{"formula": "Al(111) [Fm-3m]/GdVO4(100) [I41/amd] interface", "xc": "r2SCAN+rVV10", "minimum interfacial distance [Å]": 1.85, "interface dipole [eV]": -0.486}